At the r²SCAN level, hcp YH₃ in P6₃cm shows a bulk modulus K of 81 GPa. Measurements on YH3 (hcp) find a bulk modulus of 71.9 GPa (pressure derivative 5.0, X-ray compression). At the r2SCAN+rVV10 level, CaInSnBi in Pmmm shows a bulk modulus K of 46 GPa. At the r2SCAN+rVV10 level, La₂SbTe₃ in P4/nmm shows a bulk modulus K of 58 GPa. According to r2SCAN+rVV10, C30H24CoN8O10 in P-1 has a bulk modulus K of 29 GPa. At the r²SCAN level, Mn9Au31 in P4/m shows a bulk modulus K of 141 GPa. At the r2SCAN+U level, WP3O9 in Cc shows a bulk modulus K of 52 GPa. According to GGA-PBEsol, Rb₂AuF in R-3m has a bulk modulus K of 18 GPa. According to GGA-PBEsol, TiNiSi₃ in Cmmm has a bulk modulus K of 152 GPa. At the r2SCAN+rVV10 level, GeOsS in Pmn21 shows a bulk modulus K of 176 GPa. According to r²SCAN, La₄IrPt₃ in Pmm2 has a bulk modulus K of 92 GPa. According to PET-OMat-S (machine-learned potential), Ta₃VCr₈ in P-4m2 has a bulk modulus K of 236 GPa. According to r²SCAN, MnPdAl in P4/mmm has a bulk modulus K of 134 GPa.